Within PET-MAD-S 1.6 (machine-learned potential), defect stannite ZnIn2Se4 is found to have a ΔHf of -0.76 eV per atom.
Within r2SCAN meta-GGA, Pt6Ag2Sn8H (Amm2) (no spin) is found to have a ΔHf of -0.32 eV per atom.
Within r2SCAN+rVV10, amorphous Hf63Zr37 oxide (remark: a learned potential made the glass) is found to have an optical dielectric constant of 4.52 and a static dielectric constant (electronic + ionic) of 21.6.
Within DFT (PBEsol), Pt2AuTe6 (P-31m, No. 162) is found to have a D(E) averaged from about 0.2 eV below to about 0.2 eV above EF of 0.476 states/eV per atom, a polycrystalline shear modulus in the Voigt-Reuss-Hill approximation of 36.41 GPa, a VRH Young's modulus of 93.42 GPa, an elastic modulus C11 of 143.4 GPa, an elastic modulus C12 of 54.17 GPa and an elastic modulus C13 of 48.93 GPa.
Mn4Al3 (C2/m, No. 12) was studied in r2SCAN meta-GGA, where its total magnetic moment per atom equals 0.00 μB per atom.
Within WC, VC (P63/mmc) (started as NiAs type) (remark: doubtful: it includes the strain energy of another functional's geometry) is found to have a ΔHf of -0.24 eV per atom. Measurements on VC (Fm-3m) find a formation enthalpy of -100.83 kJ/mol, or -0.52254 eV/atom (298 K).
Within r2SCAN+rVV10, Y8Sn3Te4Se (R-3m, No. 166) is found to have a real part of the relative permittivity at 633 nm of 5.7 and an imaginary part of the dielectric function at 633 nm of 9.8.
A Pb dopant on a C site in 4H-SiC (2b site (1/3, 2/3, 0.44), under the growth conditions most favorable for the defect) was studied in r2SCAN with HSE06 band edges, where its formation energy with the Fermi level at midgap equals 9.24 eV.
MnFe11B6 (Fmm2) (u: 6.4, double counting: fixed, bands: pbesol, kelvin: 600) was studied in PBEsol+DMFT at 600 K with U = 6.4 eV and a fixed double counting, where its magnetic-ion PDOS normalized to the total DOS at the poorer DMFT gap edge (0 when the gap is absent or determined by a wide band) equals 0.00 %.
Within r2SCAN+rVV10, Cs3LaY2S6 (C2/m) is found to have a G of 26.2 GPa, a Young modulus of 65.8 GPa, a Poisson's ratio of 0.26, a ρ_calc of 4.21 g/cm3, a bulk modulus −V(∂P/∂V) of 45.3 GPa and an elastic anisotropy (universal index) of 0.63.
Within r2SCAN meta-GGA, Pd8Ge2S (C2/m, No. 12) is found to have a σ_abs/V for a small spherical nanoparticle in water at λ = 400–700 nm of 17 μm²/μm³ and a σ_abs/V for a small spherical nanoparticle in water at λ = 700–1350 nm of 6.0 μm²/μm³.
Within r2SCAN meta-GGA, Ti5InSb2 (I4/mcm, No. 140) is found to have a 5s orbital population per Sb atom (occupied states) of 1.5, a band center ε_5s − EF of occupied Sb states of -10.46 eV, a 5p orbital population per Sb atom (occupied states) of 3.8 and a band center ε_5p − EF of occupied Sb states of -3.84 eV.